Calculated properties

| Crystal | Space group | Method | Remark | Bulk modulus K [GPa] |
|---|---|---|---|---|
| RuWTa₁₄ | Cmmm | DFT (r2SCAN) | - | 216 |
| In₃CuCa₃Si₂ | P6̄2m | DFT (r2SCAN) | - | 59 |
| β-Bi₂Pd | - | r2SCAN+rVV10 | - | 62 |
| Ba₃NSe | C2/c | r2SCAN+rVV10 | - | 24 |
| CrDy₃S₆ | Pnnm | DFT (r2SCAN) | - | 93 |
| ordered RbMg₀.₅Hg₀.₅F₃ | Fm3̄m | vdW-DF-cx | - | 60 |
| Ga4PN2Sb | Pm | SevenNet-0 (machine-learned potential) | doubtful: it relaxed to a cell whose proportions differ from the given one's by over 8% | 53 |
| Ni₇Fe | P6̄m2 | PET-OMat-S (machine-learned potential) | - | 184 |
| Au₄MgBa₂Si₃ | P4̄m2 | DFT (r2SCAN) | - | 78 |
| Cu₂Ce₇O₁₆ | Fddd | r2SCAN+U | - | 177 |
| antiperovskite Co₃FeN | - | DFT (r2SCAN) | - | 235 |
| ordered GaSn₀.₅Ge₀.₅Te | R3m | r2SCAN+rVV10 | - | 31 |
| Al₄ZnCu₃La₂ | P4̄m2 | DFT (r2SCAN) | - | 87 |
| Co₂CsP₂ | I4/mmm | hybrid DFT (HSE06) | - | 66 |
| Al₄AuPdBa₂ | Amm2 | DFT (r2SCAN) | - | 54 |
| In₂NiZr | Cmcm | DFT (r2SCAN) | - | 117 |